Q: What does BLYP give for LaRh2Y (Pm, no. 6)?
A: The conventional cell volume (4 atoms) is 95.93 Å³.

Task: estimate the r2SCAN+rVV10 result for Bi18KLa4Ti12 (C2/m, no. 12).
Answer: cell volume 1814 Å³ and number of formula units Z 2

Task: estimate the PET-OMat-S (machine-learned potential) result for Rb3SbSeTe3 (R3m).
Answer: conventional cell volume (hexagonal axes, Z = 3) 1047 Å³ and volume per atom 43.64 Å³

Q: What does HISS give for SnTaTi2 (Cmcm, no. 63)?
A: The unit cell volume (Z = 4) is 281.5 Å³.

Task: estimate the PET-OMat-S (machine-learned potential) result for rutile VO2 (P42/mnm) (remark: doubtful: it relaxed to a cell whose proportions differ from the given one's by over 8%).
Answer: unit cell volume 61.82 Å³ and number of formula units Z 2

Task: estimate the DFT-PBE result for Ni8Ta9Ti13 (R3m, no. 160).
Answer: unit cell volume (hexagonal axes) 1441 Å³, number of atoms in the cell 90 and volume per atom 16.01 Å³

Q: What does DFT (r2SCAN) give for Ag2Cd2GaAsTe6 (Cm)?
A: The unit-cell volume is 776.2 Å³ and the number of formula units Z is 2.

Q: What does DFT (r2SCAN) give for HfZr3Zn8 (P3m1)?
A: The conventional cell volume is 197.5 Å³, the number of formula units Z is 1 and the volume per atom is 16.46 Å³.

Q: What does r2SCAN+SOC give for Na2PSe4Tl (I-42m, no. 121)?
A: The conventional cell volume is 452.9 Å³ and the number of atoms in the cell is 16.

Q: What does DFT (r2SCAN) give for zinc-blende GaAs (F-43m)?
A: The volume of the conventional unit cell (8 atoms) is 183.2 Å³ and the volume per atom is 22.90 Å³.

Task: estimate the DFT (r2SCAN) result for MnSi2Y (P2_1/m, no. 11).
Answer: unit cell volume 139.3 Å³ and number of formula units Z 2

Task: estimate the mBEEF result for FeLa2NiO6 (R-3, no. 148).
Answer: volume of the unit cell (hexagonal axes) 345.1 Å³ and number of formula units Z 3

Task: estimate the r2SCAN+U result for Ca3Fe2O5 (Imm2).
Answer: volume of the unit cell (Z = 2) 256.2 Å³

Task: estimate the hybrid DFT (HSE06) result for CuMnO3 (P-1, no. 2).
Answer: unit cell volume 96.80 Å³ and number of atoms in the cell 10

Task: estimate the r2SCAN+U result for Fe2Ge3H3KO11 (P6_3/m, no. 176).
Answer: unit cell volume 389.2 Å³ and number of atoms in the cell 40

Task: estimate the DFT (r2SCAN) result for LiCeOTe (P4/nmm).
Answer: cell volume 169.4 Å³ and number of atoms in the cell 8

Task: estimate the DFT-PBEsol result for AlAs2Ga3N2 (Cmm2, no. 35).
Answer: volume of the conventional unit cell 259.0 Å³ and number of atoms in the cell 16

Q: What does hybrid DFT (HSE06) give for LiLuS2 (R-3m)?
A: The cell volume (hexagonal axes, 12 atoms) is 233.4 Å³.

Task: estimate the DFT (r2SCAN) result for TiMn6Ge6 (P6/mmm).
Answer: unit cell volume (13 atoms) 180.8 Å³

Task: estimate the PET-OMat-S (machine-learned potential) result for Ag7Al (I4/mmm).
Answer: unit-cell volume (Z = 2) 279.4 Å³ and volume per atom 17.46 Å³

Q: What does r2SCAN+D3(BJ) give for zinc-blende ZnS (F-43m, no. 216)?
A: The unit cell volume is 153.2 Å³ and the number of atoms in the cell is 8.

Q: What does DFT (r2SCAN) give for Ir3NiSc2 (R-3m, no. 166)?
A: The unit-cell volume (hexagonal axes, Z = 3) is 283.0 Å³.

Task: estimate the r2SCAN+D3(BJ) result for dimercury difluoride (P6_3mc, no. 186).
Answer: unit cell volume 68.58 Å³ and number of atoms in the cell 4

Task: estimate the r2SCAN+rVV10 result for kesterite BeCu2Se4Sn.
Answer: volume of the conventional unit cell 340.2 Å³ and number of formula units Z 2